We ran PET-OMat-S (machine-learned potential) on HfTa3C4 (Pm-3m) and found that its unit cell volume (8 atoms) is 92.02 Å³ and its volume per atom is 11.50 Å³.